With r2SCAN meta-GGA, we obtain for monoclinic HoLiP$_{4}$O$_{12}$ [C2/c] a bulk modulus B$_{0}$ of 62 GPa. With r2SCAN meta-GGA, we obtain for orthorhombic CuBaF$_{4}$ [Cmc2$_{1}$] (T = 300 K) a frequency at 50% cumulative lattice thermal conductivity for 100 nm grains of 50 cm-1 and a frequency at 90% cumulative lattice thermal conductivity for 100 nm grains of 274 cm-1. With r2SCAN+U+rVV10, we obtain for monoclinic Ga$_{2}$MnI$_{2}$Cl$_{6}$ [C2/m] a V$_{zz}$ at the Mn nucleus of -1.49 ×10²¹ V/m², a η of the EFG at Mn of 0.60, a modulus of the manganese nuclear quadrupole coupling e²Qq/h of 11.9 MHz, a highest pure quadrupole resonance frequency of manganese of 3.36 MHz, a V$_{zz}$ at the Ga nucleus of -4.87 ×10²¹ V/m² and a η of the EFG at Ga of 0.44. With r2SCAN+rVV10, we obtain for monoclinic WSnSr$_{2}$O$_{6}$ [P2$_{1}$] an E$_{f}$ of -2.65 eV per atom. Calculations on monoclinic InSnRbBr$_{4}$Cl$_{2}$ [C2] ((001)-plane biaxial strain: -0.8%) with HSE06 hybrid DFT yield a calculated electronic band gap of 3.07 eV. Calculations on a N dopant on an O site in tetragonal CaSrO$_{2}$ [I4$_{1}$/amd] (in the growth limit that most favours this defect) with r2SCAN with HSE06 band edges yield a midgap formation energy of 1.00 eV. With RPBE, we obtain for a (100)-oriented tetragonal Sn$_{2}$CdMgAs$_{4}$ surface [I$\bar{4}$] an E$_{ad}$ of C using RPBE of 3.57 eV. Calculations on a (001)-oriented monoclinic ScAgBaTe$_{3}$ surface [P2$_{1}$/m] (terminated by Te over Te and Sc, from the bulk band edges) with HSE06 hybrid DFT yield a surface IP of 5.25 eV. With r2SCAN and r2SCAN+rVV10, we obtain for triclinic C4H6CdClN2O4P [P-1] a frequency of the highest polar LO mode of 3497 cm-1. Calculations on monoclinic Ir$_{2}$Ca$_{2}$Si [C2/c] with r2SCAN meta-GGA yield an ω$_{p}$ of 2.46 eV, a root-mean-square Fermi velocity of 4.59 ×10⁵ m/s, a ρ$_{0}$ × λ of 40.3 ×10⁻¹⁶ Ω m², a plasma frequency along the direction where it is lowest of 1.50 eV, a largest principal plasma frequency of 3.45 eV and a resistivity–mean free path product along the best axis of 22.0 ×10⁻¹⁶ Ω m². With r2SCAN+rVV10, we obtain for K2Cr2AsSe6 [C2/m] an average volume per atom of 25.1 Å³/atom. Calculations on Bi5O7Br [Cmce] with r2SCAN+rVV10 yield an energy above the convex hull of 1 meV atom⁻¹, a cohesive energy E$_{c}$ of 3.98 eV per atom, a density of 8.45 g/cc and an energy of formation including the spin-orbit interaction of -1.186 eV per atom.